| Compound | Space group | Method | MLIP-predicted specific heat at constant pressure at room temperature [J/(mol K)] |
|---|---|---|---|
| NaLiBi2 | P4/mmm | PET-OMAD, quasi-harmonic to first order, at constant pressure (on a structure that the potential relaxed and DFT didn't) | 99.6 |
| Al<sub>7</sub>Os<sub>3</sub>Y<sub>2</sub>Si<sub>2</sub> | Cmcm | a learned potential, quasi-harmonic to first order, at constant pressure, on a structure that the potential relaxed and DFT didn't | 315 |
| Zr<sub>3</sub>B<sub>4</sub>C | R-3m | a learned potential, quasi-harmonic to first order, at constant pressure, on a structure that the potential relaxed and DFT didn't | 135.2 |
| Ru2NbAl | Fm-3m | PET-OMAD, quasi-harmonic to first order, at constant pressure (on a structure that the potential relaxed and DFT didn't) | 91.2 |
| FeZn<sub>2</sub>LiO<sub>4</sub> | I4/mmm | a learned potential, quasi-harmonic to first order, at constant pressure, on a structure that the potential relaxed and DFT didn't | 165.6 |
| Zr3V2Sn3B | P63/mcm | a learned potential, quasi-harmonic to first order, at constant pressure, on a structure that the potential relaxed and DFT didn't | 205.2 |
| VCaRb<sub>2</sub>F<sub>6</sub> | Fm-3m | PET-OMat, quasi-harmonic to first order, at constant pressure (on a structure that the potential relaxed and DFT didn't) | 230 |
| NbSbO4F2 | Ima2 | PET-OMAD, quasi-harmonic to first order, at constant pressure (on a structure that the potential relaxed and DFT didn't) | 154.4 |
| Ga<sub>3</sub>Pd<sub>7</sub> | C2/m | a learned potential, quasi-harmonic to first order, at constant pressure, on a structure that the potential relaxed and DFT didn't | 244 |
| WScErO<sub>6</sub> | P312 | PET-OMat, quasi-harmonic to first order, at constant pressure (on a structure that the potential relaxed and DFT didn't) | 173.7 |